DFT results

C9H12ClN3O3Zn (P-1) by r2SCAN+rVV10 → cell volume (Z = 2) 577.1 Å³, volume per atom 9.950 Å³